Calculations on Ba2Pd3In4Sn [P-4m2, No. 115] with r2SCAN meta-GGA yield an average partial charge on barium by Bader partitioning of 1.27 e, an average partial charge on palladium by Bader partitioning of -0.91 e, an average partial charge on indium by Bader partitioning of 0.13 e and an average partial charge on tin by Bader partitioning of -0.34 e.
With r2SCAN meta-GGA, we obtain for Ba10Ge7O3 [P-6m2, No. 187] an average partial charge on barium by Bader partitioning of 1.24 e, an average partial charge on germanium by Bader partitioning of -1.11 e and an average partial charge on oxygen by Bader partitioning of -1.49 e.
Calculations on tau-boride U2Co21B6 with r2SCAN meta-GGA yield an average partial charge on uranium by Bader partitioning of 1.05 e, an average partial charge on cobalt by Bader partitioning of 0.05 e and an average partial charge on boron by Bader partitioning of -0.51 e.
With r2SCAN meta-GGA, we obtain for MnCuAs [Pnma, No. 62] an average partial charge on manganese by Bader partitioning of 0.94 e, an average partial charge on copper by Bader partitioning of 0.11 e and an average partial charge on arsenic by Bader partitioning of -1.05 e.
Calculations on LiYb2InGe2 [Pnma, No. 62] with r2SCAN meta-GGA yield an average partial charge on lithium by Bader partitioning of 0.85 e, an average partial charge on ytterbium by Bader partitioning of 1.31 e, an average partial charge on indium by Bader partitioning of -0.13 e and an average partial charge on germanium by Bader partitioning of -1.66 e.
Calculations on Ti3CrMn4 [P4/mmm, No. 123] with r2SCAN meta-GGA yield an average partial charge on titanium by Bader partitioning of 1.09 e, an average partial charge on chromium by Bader partitioning of 0.17 e and an average partial charge on manganese by Bader partitioning of -0.86 e.
With r2SCAN meta-GGA, we obtain for EuB2H6 [C2/m, No. 12] an average partial charge on europium by Bader partitioning of 1.59 e, an average partial charge on boron by Bader partitioning of 1.18 e and an average partial charge on hydrogen by Bader partitioning of -0.66 e.
Calculations on KAu2AsS4 [I222] with r2SCAN+rVV10 yield an average partial charge on potassium by Bader partitioning of 0.85 e, an average partial charge on gold by Bader partitioning of 0.13 e, an average partial charge on arsenic by Bader partitioning of 1.12 e and an average partial charge on sulfur by Bader partitioning of -0.56 e.